Calculated properties

C16H14Br2N2O2 (space group P21/c); r²SCAN+rVV10; absolute value of eQV_zz/h at the nitrogen nucleus 3.61 MHz; highest N NQR frequency 3.02 MHz; main component Vzz of the EFG tensor at Br 73.8 ×10²¹ V/m²; EFG asymmetry (Br) 0.11; absolute value of eQV_zz/h at the bromine nucleus 551 MHz; highest Br NQR frequency 276 MHz
BiMgInBr6 (space group No. 163); r²SCAN+rVV10; absolute value of eQV_zz/h at the magnesium nucleus 0.448 MHz; highest Mg NQR frequency 0.134 MHz; main component Vzz of the EFG tensor at In -0.53 ×10²¹ V/m²; EFG asymmetry (In) 0.00; absolute value of eQV_zz/h at the indium nucleus 9.83 MHz; highest In NQR frequency 1.64 MHz
Na2VSiO4(CO3) (space group No. 11); r²SCAN+U; absolute value of eQV_zz/h at the vanadium nucleus 9.39 MHz; highest V NQR frequency 1.94 MHz; main component Vzz of the EFG tensor at Si -2.89 ×10²¹ V/m²; EFG asymmetry (Si) 0.53; main component Vzz of the EFG tensor at C 2.88 ×10²¹ V/m²; EFG asymmetry (C) 0.37
KInGa2I4 (space group No. 10); r²SCAN+rVV10; absolute value of eQV_zz/h at the indium nucleus 13.5 MHz; highest In NQR frequency 2.24 MHz
NaPt2Ga2 (space group No. 127); DFT (r2SCAN); absolute value of eQV_zz/h at the gallium nucleus 15.5 MHz; highest Ga NQR frequency 7.74 MHz
perovskite GdInO3; DFT (r2SCAN); absolute value of eQV_zz/h at the indium nucleus 75.1 MHz; highest In NQR frequency 11.9 MHz
CrVO5 (space group No. 62); r²SCAN+U; absolute value of eQV_zz/h at the vanadium nucleus 2.88 MHz; highest V NQR frequency 0.585 MHz
GdZnSn2 (space group No. 129); DFT (r2SCAN); absolute value of eQV_zz/h at the zinc nucleus 4.87 MHz; highest Zn NQR frequency 1.46 MHz
Ti2Fe2CoRhGa2 (space group No. 115); DFT (r2SCAN); absolute value of eQV_zz/h at the cobalt nucleus 5.83 MHz; highest Co NQR frequency 1.25 MHz; main component Vzz of the EFG tensor at Rh 0.80 ×10²¹ V/m²; EFG asymmetry (Rh) 0.18; main component Vzz of the EFG tensor at Ga -0.64 ×10²¹ V/m²; EFG asymmetry (Ga) 0.93
Rb2K2ZnP2 (space group R-3m); r²SCAN+rVV10; absolute value of eQV_zz/h at the potassium nucleus 4.73 MHz; highest K NQR frequency 2.37 MHz; main component Vzz of the EFG tensor at Zn -17.0 ×10²¹ V/m²; EFG asymmetry (Zn) 0.00; absolute value of eQV_zz/h at the zinc nucleus 50.2 MHz; highest Zn NQR frequency 15.1 MHz
MgCu2Si (space group No. 63); DFT (r2SCAN); absolute value of eQV_zz/h at the copper nucleus 12.8 MHz; highest Cu NQR frequency 6.48 MHz; main component Vzz of the EFG tensor at Si 1.44 ×10²¹ V/m²; EFG asymmetry (Si) 0.51
LaNi2Ga3 (space group P6/mmm); DFT (r2SCAN); absolute value of eQV_zz/h at the nickel nucleus 2.76 MHz; highest Ni NQR frequency 1.38 MHz; main component Vzz of the EFG tensor at Ga -6.78 ×10²¹ V/m²; EFG asymmetry (Ga) 0.07; absolute value of eQV_zz/h at the gallium nucleus 28.0 MHz; highest Ga NQR frequency 14.0 MHz